{"formula": "orthorhombic In₂O₃", "sg": "Pbca, no. 61", "case": "electrons in the conduction band", "xc": "HSE06 + SOC", "highest power factor over relaxation time (300 K) [×10¹⁰ W/(m K² s)]": 1.9, "highest power factor over relaxation time (600 K) [×10¹⁰ W/(m K² s)]": 5.2, "highest power factor over relaxation time (900 K) [×10¹⁰ W/(m K² s)]": 9.4}
{"formula": "monoclinic Ag₂In₂S₃Te", "sg": "C2, no. 5", "case": "hole-type charge carriers", "xc": "r2SCAN + SOC", "remark": "The undoped crystal's own electrons and holes change the coefficient by 10 μV/K or more up to 10¹⁹ per cm³ at 900 K, and the second set's often at heavier doping and lower temperature too. Those values hang on the gap, and on giving electrons and holes the same relaxation time. r2SCAN usually makes a gap too narrow. HSE06 gives these bands a gap of 1.29 eV", "highest power factor over relaxation time (with a coefficient of at least 100 microvolt per K, 300 K) [×10¹⁰ W/(m K² s)]": 8.2}